## VIn4 [Im-3m]
r2SCAN+SOC results
average DOS within approximately ±0.2 eV of the Fermi level: 0.399 states/eV per atom
maximum local spin moment: 1.035 μ_B
highest atom-resolved orbital moment m_L in absolute value: 0.033 μ_B

## CoPtSi [F-43m]
PBEsol results
average DOS within approximately ±0.2 eV of the Fermi level: 0.508 states/eV per atom
avg. Fermi velocity v_F: 5.722 10⁵ m/s
Voigt–Reuss–Hill shear modulus: 79.00 GPa
modulus of elasticity (Hill average): 211.8 GPa
C11: 375.9 GPa
C12: 144.8 GPa

## 1T-TaTe2 [P-3m1]
LDA results
average DOS within approximately ±0.2 eV of the Fermi level: 0.583 states/eV per atom
avg. Fermi velocity v_F: 5.361 10⁵ m/s

## ordered Cd0.8Hg0.2O [C2/m]
MVS results
average DOS within approximately ±0.2 eV of the Fermi level: 0.197 states/eV per atom